DFT results

GaNi2Pd4Si5 [#4] / r²SCAN / density 7.50 g/cm³ / energy above competing phases 29 meV/atom / cohesive energy 4.83 eV/atom / states at Fermi level 0.24 per eV per atom
O3PdSe [#12], chlorine dopant on an oxygen site (ClO), on the 4i (0.11, 0, 0.87) site / r2SCAN+rVV10 with HSE06 band edges (remark: further charges may be stable) / emission width at 300 K (hole capture at charge 0) 0.32 eV
AtO2RaSb [#63] / r2SCAN+rVV10 / electrons per atom (filled shells, At 6p) 5.7 / band centre from the valence band top (filled shells, At 6p) -1.34 eV
Mg0.622Zn0.378Te [#216], random solid solution / r2SCAN+rVV10 / mixing energy 15.2 meV/atom / interaction parameter 0.130 eV per shared site / density 4.44 g/cm³ / volume above Vegard's law 0.0 %
Na2ZnSn4Ge [Cc], (100) surface / r²SCAN (remark: may be polar) / surface energy 0.60 J/m²
Ga5MnV6 [#65] / r²SCAN / volume 14.1 Å³ per atom
InMgPdSn [#156] / r²SCAN / field gradient Vzz (Mg) 1.93 ×10²¹ V/m² / field gradient's asymmetry (Mg) 0.00 / quadrupole coupling size (Mg) 9.30 MHz / highest NQR line (Mg) 2.79 MHz / field gradient Vzz (Pd) -1.72 ×10²¹ V/m² / field gradient's asymmetry (Pd) 0.00
Hf3MgRu4 [#123] / r²SCAN / field gradient Vzz (Mg) -0.13 ×10²¹ V/m² / field gradient's asymmetry (Mg) 0.00 / quadrupole coupling size (Mg) 0.622 MHz / highest NQR line (Mg) 0.187 MHz
Ge2La6Rh [#189] / r²SCAN / energy of formation -0.68 eV per atom
LiNa3O4Sr2 [#8] / r²SCAN / mean electron mass 0.41 electron masses
Hf5MnSb2 [#140], (110) surface plane / r²SCAN / surface energy 1.32 J/m²
Al2Y3 [#127] / r²SCAN / interband ε2 (3 eV) 8.8 / interband ε2 (5 eV) 8.2